Computed values

When Sc2PtAu (space group No. 225) is calculated with DFT (r2SCAN), the permittivity at 633 nm (ε1) is -4.5 and the permittivity at 633 nm (ε2) is 5.0.

When Ba2AgAu7 (space group No. 115) is calculated with DFT (r2SCAN), the permittivity at 633 nm (ε1) is -5.6 and the permittivity at 633 nm (ε2) is 9.5.

When ZrAgSi (space group P-6m2) is calculated with DFT (r2SCAN), the permittivity at 633 nm (ε1) is 3.8 and the permittivity at 633 nm (ε2) is 19.

We ran DFT (r2SCAN) on Mg2Pd5Cu (space group No. 55) and found that its permittivity at 633 nm (ε1) is -6.1 and its permittivity at 633 nm (ε2) is 17.

We ran DFT (r2SCAN) on Zr2TiAg2 (space group No. 65) and found that its permittivity at 633 nm (ε1) is -1.4 and its permittivity at 633 nm (ε2) is 32.

We ran DFT (r2SCAN) on C15b GdMgNi4 and found that its permittivity at 633 nm (ε1) is -9.6 and its permittivity at 633 nm (ε2) is 17.

We ran DFT (r2SCAN) on Co5Ge7 (space group No. 107) and found that its permittivity at 633 nm (ε1) is 10 and its permittivity at 633 nm (ε2) is 19.

When Nb3Ge2 (space group No. 127) is calculated with DFT (r2SCAN), the permittivity at 633 nm (ε1) is -1.3 and the permittivity at 633 nm (ε2) is 21.

When BaPt4Bi12 (space group No. 204) is calculated with r²SCAN+rVV10, the permittivity at 633 nm (ε1) is -6.1 and the permittivity at 633 nm (ε2) is 24.

When PtAuIn2 (space group No. 164) is calculated with DFT (r2SCAN), the permittivity at 633 nm (ε1) is -11 and the permittivity at 633 nm (ε2) is 11.

We ran DFT (r2SCAN) on MoGa5 (space group No. 182) and found that its permittivity at 633 nm (ε1) is 15 and its permittivity at 633 nm (ε2) is 33.

When Hf3Zr3In2 (space group Pmmm) is calculated with DFT (r2SCAN), the permittivity at 633 nm (ε1) is -5.9 and the permittivity at 633 nm (ε2) is 22.

We ran DFT (r2SCAN) on PuSi (space group Pnma) and found that its permittivity at 633 nm (ε1) is 8.5 and its permittivity at 633 nm (ε2) is 15.

We ran DFT (r2SCAN) on MnFe3B4 (space group No. 25) and found that its permittivity at 633 nm (ε1) is 1.4 and its permittivity at 633 nm (ε2) is 20.

We ran DFT (r2SCAN) on SrY2Zn3 (space group No. 123) and found that its permittivity at 633 nm (ε1) is -2.3 and its permittivity at 633 nm (ε2) is 15.

When Cu5Au5Al2 (space group C2/m) is calculated with DFT (r2SCAN), the permittivity at 633 nm (ε1) is -12 and the permittivity at 633 nm (ε2) is 5.7.